First-principles data

BaGeP2S6 [Pc] was studied in r2SCAN+rVV10, where its crystallographic density Dx equals 3.15 g/cm3, its energy above the lowest-energy combination of other phases equals 17 meV atom⁻¹ and its E_coh equals 4.02 eV/atom.

Within PBEsol, IrRhPt2 [P3m1] is found to have a θD from the mean sound velocity of 323.8 K.